With r2SCAN, we obtain for Y6BiP3Se2 (#12) an elastic stiffness constant C44 of 79.3 GPa, an elastic stiffness constant C55 of 46.9 GPa, an elastic stiffness constant C66 of 41.8 GPa, an elastic stiffness constant C15 of 18.3 GPa, an elastic stiffness constant C25 of -9.6 GPa and an elastic stiffness constant C35 of -6.9 GPa.

With r2SCAN+rVV10, we obtain for MgWO3(TeO3) (#146) an elastic stiffness constant C11 of 138 GPa, an elastic stiffness constant C12 of 34.1 GPa, an elastic stiffness constant C13 of 13.3 GPa, an elastic stiffness constant C33 of 64.0 GPa, an elastic stiffness constant C44 of 20.1 GPa and an elastic stiffness constant C14 of 1.2 GPa.

With r2SCAN+rVV10, we obtain for Sr2N (#227) an elastic stiffness constant C11 of 49.7 GPa, an elastic stiffness constant C12 of 28.0 GPa and an elastic stiffness constant C44 of 25.8 GPa.

Calculations on Y4SnBiSe2 (#10) with r2SCAN+rVV10 yield an elastic stiffness constant C46 of 19.4 GPa.

With r2SCAN, we obtain for BaCa2RhO5 (#71) an elastic stiffness constant C44 of 71.3 GPa, an elastic stiffness constant C55 of 76.2 GPa and an elastic stiffness constant C66 of 43.1 GPa.

With r2SCAN, we obtain for ZrTi2NiPd3As4 (#6) an elastic stiffness constant C46 of 0.5 GPa.

Calculations on ZrAg5 (#12) with r2SCAN yield an elastic stiffness constant C11 of 171 GPa, an elastic stiffness constant C12 of 72.2 GPa, an elastic stiffness constant C13 of 73.1 GPa, an elastic stiffness constant C22 of 149 GPa, an elastic stiffness constant C23 of 94.3 GPa and an elastic stiffness constant C33 of 155 GPa.

With r2SCAN, we obtain for Al2(Se2O5)(SeO3)2 (#7) an elastic stiffness constant C46 of 2.1 GPa.

With r2SCAN, we obtain for In3Ga2Sn3 (#71) an elastic stiffness constant C11 of 45.5 GPa, an elastic stiffness constant C12 of 50.7 GPa, an elastic stiffness constant C13 of 48.2 GPa, an elastic stiffness constant C22 of 52.8 GPa, an elastic stiffness constant C23 of 39.2 GPa and an elastic stiffness constant C33 of 55.7 GPa.

With r2SCAN+rVV10, we obtain for SiTe3 (#62) (remark: elastically unstable) an elastic stiffness constant C44 of 8.5 GPa, an elastic stiffness constant C55 of 10.9 GPa and an elastic stiffness constant C66 of -10.1 GPa.

Calculations on Y5Zr (#38) with r2SCAN yield an elastic stiffness constant C11 of 81.6 GPa, an elastic stiffness constant C12 of 21.8 GPa, an elastic stiffness constant C13 of 28.9 GPa, an elastic stiffness constant C22 of 90.2 GPa, an elastic stiffness constant C23 of 31.0 GPa and an elastic stiffness constant C33 of 82.7 GPa.

With r2SCAN+U, we obtain for Ba3Cr2O8 (#9) an elastic stiffness constant C44 of 36.8 GPa, an elastic stiffness constant C55 of 35.7 GPa, an elastic stiffness constant C66 of 31.0 GPa, an elastic stiffness constant C15 of -7.4 GPa, an elastic stiffness constant C25 of 6.5 GPa and an elastic stiffness constant C35 of 0.1 GPa.

Calculations on Cu2CdSiSeS3 (#8) with r2SCAN yield an elastic stiffness constant C44 of 40.7 GPa, an elastic stiffness constant C55 of 39.4 GPa, an elastic stiffness constant C66 of 18.8 GPa, an elastic stiffness constant C15 of -0.9 GPa, an elastic stiffness constant C25 of 0.1 GPa and an elastic stiffness constant C35 of -0.3 GPa.

With r2SCAN, we obtain for BaMg6In6 (#71) an elastic stiffness constant C44 of 25.8 GPa, an elastic stiffness constant C55 of 25.8 GPa and an elastic stiffness constant C66 of 26.2 GPa.

With r2SCAN, we obtain for MoNiB (#62) an elastic stiffness constant C44 of 190 GPa, an elastic stiffness constant C55 of 171 GPa and an elastic stiffness constant C66 of 210 GPa.

Calculations on Bi2FeSbO8 (#65) with r2SCAN+U yield an elastic stiffness constant C44 of 46.6 GPa, an elastic stiffness constant C55 of 102 GPa and an elastic stiffness constant C66 of 28.8 GPa.